DFT results

Within r2SCAN+rVV10, In2ThCl6 (P21/c) is found to have an energy above hull of 61 meV/atom, a cohesive energy of 4.01 eV/atom, a density of 3.92 g/cm³ and a formation energy with spin-orbit coupling of -1.838 eV/atom. Within HISS, a neutral Te vacancy in a sheet of Ga2TeSe (32-atom cell) (remark: doubtful) is found to have an ionization energy of 5.86 eV. Within r²SCAN, SrPtAs (P-6m2) is found to have a unscreened plasma energy of free electrons of 4.88 eV, a least unscreened plasma energy over polarisations of 2.09 eV, a lowest plasmon of 1.07 eV, an interband onset of 1.06 eV, a width of clear window above plasmon of 0.00 eV and a plasmonic quality −ε1/ε2 at 633 nm of 0.92. Within r2SCAN+rVV10, non-crystalline C:H (91 at.% C and 9 at.% H, 3.035 g/cc) (remark: a learned potential made the glass) is found to have a Young's modulus of 680.880 GPa, a mean coordination of 3.714, a mean bond length of 1.518 Å, a formation energy of 0.537 eV/atom and a pressure of 12.114 GPa.